Computed values

r2SCAN run on tetragonal Ca2FeO4 (I4/mmm, #139) finished: unit cell volume (Z = 2) = 163.2 Å³, volume per atom = 11.66 Å³
r2SCAN run on orthorhombic YGe3N3 (C222_1, #20) finished: unit cell volume (Z = 8) = 899.4 Å³